{"formula": "monoclinic Ag1 Au2 Cu2 Zn2", "sg": "#12", "xc": "r2SCAN meta-GGA", "field gradient Vzz (Zn) [×10²¹ V/m²]": 2.51, "field gradient's asymmetry (Zn)": 0.18, "quadrupole coupling size (Zn) [MHz]": 7.40, "highest NQR line (Zn) [MHz]": 2.20}
{"formula": "rhombohedral C2 Ta1 V2", "sg": "#166", "xc": "DFT (PBEsol)", "energy of formation [eV/atom]": -0.55}